Computed values

According to HSE06 with spin–orbit coupling, holes in the valence band of Ba₂GeAs₂ [P2₁/c, No. 14] has a Seebeck coefficient at 900 K (doping 1e+18 per cm³) of 183 μV/K, a Seebeck coefficient at 900 K (doping 1e+19 per cm³) of 458 μV/K, a Seebeck coefficient at 900 K (doping 1e+20 per cm³) of 278 μV/K and a Seebeck coefficient at 900 K (doping 1e+21 per cm³) of 108 μV/K. At the r2SCAN with spin–orbit coupling level, holes in the valence band of BaAlTaO₅ [C2/c, No. 15] shows a Seebeck coefficient at 900 K (doping 1e+18 per cm³) of 820 μV/K, a Seebeck coefficient at 900 K (doping 1e+19 per cm³) of 622 μV/K, a Seebeck coefficient at 900 K (doping 1e+20 per cm³) of 424 μV/K and a Seebeck coefficient at 900 K (doping 1e+21 per cm³) of 226 μV/K. At the HSE06 with spin–orbit coupling level, electrons in Sb2OSeS [C2/m] shows a Seebeck coefficient at 900 K (doping 1e+18 per cm³) of -619 μV/K, a Seebeck coefficient at 900 K (doping 1e+19 per cm³) of -421 μV/K, a Seebeck coefficient at 900 K (doping 1e+20 per cm³) of -227 μV/K and a Seebeck coefficient at 900 K (doping 1e+21 per cm³) of -58 μV/K. At the r2SCAN with spin–orbit coupling level, holes in the valence band of In₂Ge₂O₇ [Fd3̄m, No. 227] shows a Seebeck coefficient at 900 K (doping 1e+18 per cm³) of 866 μV/K, a Seebeck coefficient at 900 K (doping 1e+19 per cm³) of 667 μV/K, a Seebeck coefficient at 900 K (doping 1e+20 per cm³) of 469 μV/K and a Seebeck coefficient at 900 K (doping 1e+21 per cm³) of 269 μV/K.